tetragonal Hf4Ru5In intermetallic in P4/mmm was studied in r²SCAN, where its wavelength (dip in reflectance) equals 500 nm and its reflectance (dip in reflectance) equals 46 %.
cubic rubidium calcium neptunium oxide Rb2CaNpO6 in Fm-3m was studied in r²SCAN, where its wavelength (dip in reflectance) equals 420 nm and its reflectance (dip in reflectance) equals 18 %.
Within r²SCAN, rhombohedral YTi2Rh4Al intermetallic in R-3m is found to have a wavelength (dip in reflectance) of 440 nm and a reflectance (dip in reflectance) of 43 %.
Mg3TiIr2 in Fd-3m was studied in r²SCAN, where its wavelength (dip in reflectance) equals 690 nm and its reflectance (dip in reflectance) equals 47 %.
tetragonal rubidium silver fluoride Rb3Ag2F6 in I4/mmm was studied in r²SCAN, where its wavelength (dip in reflectance) equals 520 nm and its reflectance (dip in reflectance) equals 2 %.
Within r²SCAN, monoclinic Y6C2Se3S in C2/m is found to have a wavelength (dip in reflectance) of 400 nm and a reflectance (dip in reflectance) of 22 %.
cubic ZrRuPdIn intermetallic in F-43m was studied in r²SCAN, where its wavelength (dip in reflectance) equals 410 nm and its reflectance (dip in reflectance) equals 43 %.
monoclinic Y6As3TeSe2 in C2/m was studied in r2SCAN+rVV10, where its wavelength (dip in reflectance) equals 700 nm and its reflectance (dip in reflectance) equals 8 %.